Simulation summary

Q: What does r2SCAN give for the As-vacancy pair (As_Si–V_Si) in low quartz (silica) (remark: As_Si–v_Si(+1) may not be converged)?
A: The donor level (+/0) above Ev is 1.61 eV.